Computed values

We ran r2SCAN on LaNi2PSb in P4/nmm and found that its n(Sb 5s) per atom summed over filled states is 1.5, its antimony 5s band centre (filled states only, Fermi level at zero) is -10.18 eV, its n(Sb 5p) per atom summed over filled states is 3.6, its antimony 5p band centre (filled states only, Fermi level at zero) is -3.68 eV, its n(P 3p) per atom summed over filled states is 3.6 and its phosphorus 3p band centre (filled states only, Fermi level at zero) is -4.12 eV.
We ran r2SCAN on SbV5 in Cmmm and found that its n(V 3d) per atom summed over filled states is 4.0, its vanadium 3d band centre (filled states only, Fermi level at zero) is -1.52 eV, its n(Sb 5s) per atom summed over filled states is 1.5, its antimony 5s band centre (filled states only, Fermi level at zero) is -11.05 eV, its n(Sb 5p) per atom summed over filled states is 3.7 and its antimony 5p band centre (filled states only, Fermi level at zero) is -4.64 eV.
We ran r²SCAN+U on MnCr2IrO8 in Cmmm and found that its n(Mn 3d) per atom summed over filled states is 4.7, its manganese 3d band centre (filled states only, Fermi level at zero) is -4.90 eV, its n(Cr 3d) per atom summed over filled states is 4.0, its chromium 3d band centre (filled states only, Fermi level at zero) is -3.08 eV, its n(Ir 5d) per atom summed over filled states is 6.4 and its iridium 5d band centre (filled states only, Fermi level at zero) is -3.96 eV.
When Ni3Pt4 in R3 is calculated with r2SCAN, the n(Ni 3d) per atom summed over filled states is 8.7, the nickel 3d band centre (filled states only, Fermi level at zero) is -2.18 eV, the n(Pt 5d) per atom summed over filled states is 9.0 and the platinum 5d band centre (filled states only, Fermi level at zero) is -3.71 eV.
When IrMn2RhSi2Ti2 in P-4m2 is calculated with r2SCAN, the n(Ir 5d) per atom summed over filled states is 8.0, the Ir 5d-band center vs. VBM (occupied states) is -4.26 eV, the n(Si 3p) per atom summed over filled states is 3.0 and the Si 3p-band center vs. VBM (occupied states) is -4.73 eV.
We ran r²SCAN+U on Ca2CdNpO6 in R3 and found that its n(Cd 4d) per atom summed over filled states is 9.9, its Cd 4d-band center vs. VBM (occupied states) is -6.33 eV, its n(Np 6d) per atom summed over filled states is 1.7, its Np 6d-band center vs. VBM (occupied states) is -3.01 eV, its n(Np 5f) per atom summed over filled states is 3.5 and its Np 5f-band center vs. VBM (occupied states) is -1.24 eV.
When CaNiGe2 in Immm is calculated with r2SCAN, the n(Ni 3d) per atom summed over filled states is 8.9, the nickel 3d band centre (filled states only, Fermi level at zero) is -2.09 eV, the n(Ge 4s) per atom summed over filled states is 1.6, the germanium 4s band centre (filled states only, Fermi level at zero) is -8.56 eV, the n(Ge 4p) per atom summed over filled states is 3.1 and the germanium 4p band centre (filled states only, Fermi level at zero) is -2.97 eV.
When FeRbSe3Yb in Cmcm is calculated with r²SCAN+rVV10, the n(Rb 4p) per atom summed over filled states is 6.0, the Rb 4p-band center vs. VBM (occupied states) is -11.46 eV, the n(Yb 5d) per atom summed over filled states is 1.9, the n(Yb 4f) per atom summed over filled states is 13.6, the Yb 4f-band center vs. VBM (occupied states) is -0.53 eV and the n(Fe 3d) per atom summed over filled states is 6.3.
When PdCu4Al2 in I4/mmm is calculated with r2SCAN, the n(Pd 4d) per atom summed over filled states is 9.4, the palladium 4d band centre (filled states only, Fermi level at zero) is -4.26 eV, the n(Cu 3d) per atom summed over filled states is 9.8, the copper 3d band centre (filled states only, Fermi level at zero) is -3.33 eV, the n(Al 3p) per atom summed over filled states is 2.4 and the aluminum 3p band centre (filled states only, Fermi level at zero) is -4.38 eV.
When PuRuSi in Pnma is calculated with r2SCAN, the n(Pu 6d) per atom summed over filled states is 2.6, the plutonium 6d band centre (filled states only, Fermi level at zero) is -3.08 eV, the n(Pu 5f) per atom summed over filled states is 5.3, the plutonium 5f band centre (filled states only, Fermi level at zero) is -1.34 eV, the n(Ru 4d) per atom summed over filled states is 7.3 and the ruthenium 4d band centre (filled states only, Fermi level at zero) is -2.66 eV.
When Ra2MnAs2 in Ibam is calculated with r²SCAN+rVV10, the n(Mn 3d) per atom summed over filled states is 5.5, the Mn 3d-band center vs. VBM (occupied states) is -2.77 eV, the n(As 4s) per atom summed over filled states is 1.8, the As 4s-band center vs. VBM (occupied states) is -9.54 eV, the n(As 4p) per atom summed over filled states is 4.8 and the As 4p-band center vs. VBM (occupied states) is -1.55 eV.
When Cl6GaMgSc in P-31c is calculated with r²SCAN+rVV10, the n(Sc 3d) per atom summed over filled states is 1.5, the n(Ga 4s) per atom summed over filled states is 2.0, the Ga 4s-band center vs. VBM (occupied states) is -2.48 eV, the n(Ga 4p) per atom summed over filled states is 0.8, the n(Cl 3p) per atom summed over filled states is 5.5 and the Cl 3p-band center vs. VBM (occupied states) is -2.81 eV.
We ran r2SCAN on Rb3Hg2F9 in P-3m1 and found that its n(Rb 4p) per atom summed over filled states is 6.0, its Rb 4p-band center vs. VBM (occupied states) is -8.11 eV, its n(Hg 5d) per atom summed over filled states is 9.6, its Hg 5d-band center vs. VBM (occupied states) is -5.26 eV, its n(F 2p) per atom summed over filled states is 5.7 and its F 2p-band center vs. VBM (occupied states) is -2.39 eV.
When ordered W0.5Mo0.5Te0.5SeS0.5 in P3m1 is calculated with r²SCAN+rVV10, the n(Te 5p) per atom summed over filled states is 4.1, the tellurium 5p band centre (filled states only, Fermi level at zero) is -3.46 eV, the n(Se 4p) per atom summed over filled states is 4.2, the selenium 4p band centre (filled states only, Fermi level at zero) is -3.89 eV, the n(S 3p) per atom summed over filled states is 4.3 and the sulfur 3p band centre (filled states only, Fermi level at zero) is -4.37 eV.
When IIrTe in P21/m is calculated with r²SCAN+rVV10, the n(I 5p) per atom summed over filled states is 5.1 and the I 5p-band center vs. VBM (occupied states) is -3.88 eV.
We ran r²SCAN+rVV10 on ordered Cs1.5Na0.5USe3 in C2/m and found that its n(Cs 5p) per atom summed over filled states is 6.0, its cesium 5p band centre (filled states only, Fermi level at zero) is -9.46 eV, its n(U 6d) per atom summed over filled states is 2.4, its n(U 5f) per atom summed over filled states is 2.9, its uranium 5f band centre (filled states only, Fermi level at zero) is -1.01 eV and its n(Se 4p) per atom summed over filled states is 4.7.
When HgSe2·2NH3 in P-1 is calculated with r²SCAN+rVV10, the n(Se 4p) per atom summed over filled states is 4.4 and the Se 4p-band center vs. VBM (occupied states) is -2.75 eV.
When FrSe3Sn in P-1 is calculated with r²SCAN+rVV10, the n(Sn 5s) per atom summed over filled states is 1.2, the Sn 5s-band center vs. VBM (occupied states) is -7.54 eV, the n(Sn 5p) per atom summed over filled states is 2.1, the n(Se 4p) per atom summed over filled states is 4.6 and the Se 4p-band center vs. VBM (occupied states) is -1.81 eV.
When Al2Au3InPd3 in P-62m is calculated with r2SCAN, the n(In 5p) per atom summed over filled states is 2.3, the indium 5p band centre (filled states only, Fermi level at zero) is -4.16 eV, the n(Al 3p) per atom summed over filled states is 2.2 and the aluminum 3p band centre (filled states only, Fermi level at zero) is -3.97 eV.
We ran r2SCAN on Bi3Cl2O4Rb in Amm2 and found that its n(Rb 4p) per atom summed over filled states is 6.0, its Rb 4p-band center vs. VBM (occupied states) is -8.53 eV, its n(Bi 6s) per atom summed over filled states is 1.7, its Bi 6s-band center vs. VBM (occupied states) is -8.06 eV, its n(Bi 6p) per atom summed over filled states is 1.4 and its Bi 6p-band center vs. VBM (occupied states) is -2.89 eV.
We ran r²SCAN+rVV10 on C6H20N6O8Pt in P-1 and found that its n(N 2p) per atom summed over filled states is 3.1, its N 2p-band center vs. VBM (occupied states) is -6.44 eV, its n(H 1s) per atom summed over filled states is 0.5 and its H 1s-band center vs. VBM (occupied states) is -5.40 eV.
We ran r2SCAN on La2NaO6Rh in P21/c and found that its n(O 2p) per atom summed over filled states is 4.8 and its O 2p-band center vs. VBM (occupied states) is -2.67 eV.
We ran r2SCAN on C2NNb8 in C2/m and found that its n(Nb 4d) per atom summed over filled states is 4.0, its niobium 4d band centre (filled states only, Fermi level at zero) is -2.45 eV, its n(C 2p) per atom summed over filled states is 3.2, its carbon 2p band centre (filled states only, Fermi level at zero) is -4.18 eV, its n(N 2p) per atom summed over filled states is 4.0 and its nitrogen 2p band centre (filled states only, Fermi level at zero) is -5.96 eV.
When Ge2Ni9V in P4/mmm is calculated with r2SCAN, the n(Ge 4p) per atom summed over filled states is 3.1 and the germanium 4p band centre (filled states only, Fermi level at zero) is -5.17 eV.